Simulation summary

La₂CdO₄ (C2/m) was studied in DFT-HSE06, where its unit cell volume (Z = 4) equals 490.0 Å³.
ordered Mg₀.₇₅Zn₀.₂₅Te (P4̄3m) was studied in PET-OMAD-S (machine-learned potential), where its unit cell volume (8 atoms) equals 255.6 Å³.
ordered Mn₂In₀.₅Al₀.₅C (P6̄m2) was studied in DFT-r2SCAN, where its unit cell volume equals 96.88 Å³ and its number of atoms in the cell equals 8.
Within DFT-r2SCAN, Al₄GeC₂ (Pnma) is found to have a unit cell volume (Z = 4) of 418.0 Å³ and a volume per atom of 14.93 Å³.